Calculated properties

orthorhombic Sc2Ni2Ga (Immm, #71)
functional: r2SCAN meta-GGA
mean Bader charge (Sc): 1.51 e
mean Bader charge (Ni): -1.18 e
mean Bader charge (Ga): -0.67 e

orthorhombic BaAl4S7 (Pmn21, #31), Ba vacancy defect (Vac(Ba)), in the growth regime where the defect forms most readily
functional: r2SCAN with HSE06 band edges
remark: further charges may be stable
formation energy with Fermi level at valence band top (charge +2): 0.69 eV
formation energy with Fermi level at valence band top (charge 0): 2.50 eV
formation energy with Fermi level at valence band top (charge -1): 2.91 eV
formation energy with Fermi level at valence band top (charge -2): 4.20 eV

FrCo(SO4)2 (P-1)
functional: r2SCAN+U
energy above hull: 5 meV/atom
density: 4.21 g/cm³
formation energy with spin-orbit coupling: -1.629 eV/atom

Ti-Si-O glass (cation ratio Ti:Si = 89:11)
functional: r2SCAN+rVV10
remark: a learned potential made the glass; this method failed its lab check; its conductivities tend to be low
Allen-Feldman thermal conductivity (100 K): 0.495 W/(m K)
Allen-Feldman thermal conductivity (150 K): 0.724 W/(m K)
Allen-Feldman thermal conductivity (200 K): 0.892 W/(m K)
Allen-Feldman thermal conductivity (250 K): 1.01 W/(m K)
Allen-Feldman thermal conductivity (400 K): 1.22 W/(m K)
Allen-Feldman thermal conductivity (500 K): 1.28 W/(m K)

tetragonal DyRhIn5 (P4/mmm, #123), (001)-oriented surface, outermost layer 2 In, subsurface Rh and, on the other side, outermost layer DyIn, subsurface 2 In
functional: r2SCAN meta-GGA
mean surface energy: 0.97 J/m²
mean tensile surface stress averaged over directions: 1.5 N/m

Sb2TeSe2(0001) on top of Bi2O2Te(112)
functional: r2SCAN+rVV10 with HSE06 band edges
valence offset (film less substrate): -0.435 eV
conduction offset (film less substrate): -0.132 eV

tetragonal TiTaCo2Al4 (P4mm, #99), Zr atom occupying a Ta lattice site (Zr(Ta)), sublattice concentration 1/4
functional: r2SCAN+rVV10
density of states within about 0.4 eV of the Fermi level: 0.637 states/eV per atom

orthorhombic BaYAgSe3 (Cmcm, #63)
functional: HSEsol
net moment: 0.00 μB per atom